| Compound | Space group | Method | Result |
|---|---|---|---|
| CrScSr2AsO3 | P4/nmm | r2SCAN | nearest neighbours (Sc–O) 1.98 Å; nearest neighbours (Sr–O) 2.40 Å; nearest neighbours (Cr–As) 2.55 Å |
| suolunite (Ca2Si2O5(OH)2·H2O) | - | r2SCAN | nearest neighbours (H–O) 0.99 Å; nearest neighbours (Si–O) 1.59 Å; nearest neighbours (Ca–O) 2.29 Å |
| FeCrP2 | Pmc2_1 | r2SCAN | nearest neighbours (Fe–P) 2.26 Å; nearest neighbours (Cr–P) 2.33 Å |
| Au5PdCa8 | I-4 | r2SCAN | nearest neighbours (Ca–Pd) 2.93 Å; nearest neighbours (Ca–Au) 2.98 Å |
| FeLa3 | Pnma | r2SCAN | nearest neighbours (La–Fe) 2.36 Å |
| SrAu2SnS4 | I222 | r2SCAN+rVV10 | nearest neighbours (Au–S) 2.32 Å; nearest neighbours (Sn–S) 2.43 Å; nearest neighbours (Sr–S) 3.05 Å |
| Pt2Al3 | P-3m1 | r2SCAN | nearest neighbours (Pt–Al) 2.50 Å |
| SrBa3 | P4/mmm | r2SCAN | nearest neighbours (Ba–Sr) 4.33 Å; nearest neighbours (Ba–Ba) 4.44 Å |
| AlScB4 | Pbam | r2SCAN | nearest neighbours (B–B) 1.67 Å; nearest neighbours (Al–B) 2.22 Å; nearest neighbours (Sc–B) 2.52 Å |
| PaK2Br6 | P2_1/c | r2SCAN+rVV10 | nearest neighbours (Pa–Br) 2.79 Å; nearest neighbours (K–Br) 3.28 Å |
| Yb2KCsP2 | P4mm | r2SCAN+rVV10 | nearest neighbours (Yb–P) 2.82 Å; nearest neighbours (Cs–P) 3.49 Å; nearest neighbours (K–P) 3.49 Å |
| Yb2PtB2O6 | P-1 | r2SCAN | nearest neighbours (B–O) 1.36 Å; nearest neighbours (Pt–O) 2.02 Å; nearest neighbours (Yb–O) 2.19 Å |